Compound & Symmetry & Theory & Remark & Result \\
\hline
Sc$_{3}$IrO$_{6}$ & R$\bar{3}$, rhombohedral & HSE06 hybrid DFT & - & total spin moment 0.00 μB per formula unit \\
Rb$_{2}$ZnFe$_{2}$S$_{4}$ & P4$_{2}$/nnm, tetragonal & r2SCAN meta-GGA & - & magnetic moment 0.00 μB per formula unit \\
Fe$_{12}$Si$_{5}$ & R32, rhombohedral & r2SCAN meta-GGA & another spin order may be lower & net moment per formula unit 27.84 μB \\
Hf3FeRh2 & P4/mmm & WC & doubtful & total magnetic moment 0.79 μB per formula unit \\
Lu$_{3}$BN & R$\bar{3}$m, rhombohedral & r2SCAN meta-GGA & - & net moment 0.00 μB/formula unit \\
B2 NiMn & Pm-3m & DFT (PBE) & - & net magnetic moment 0.00 μB per formula unit \\
BiIrS$_{3}$ & Pnma, orthorhombic & r²SCAN+rVV10 & - & net magnetic moment per formula unit 0.00 μB \\
AuAsN$_{2}$ & I$\bar{4}$2d, tetragonal & r2SCAN meta-GGA & - & net moment 0.00 μB per formula unit \\